Compound, Space group, Functional, Result
KBaCa2Sb2F, P4/nmm, r2SCAN meta-GGA, formation enthalpy -1.74 eV atom⁻¹
CsRbF2, Fd-3m, r2SCAN meta-GGA, net spin moment 0.00 Bohr magnetons per atom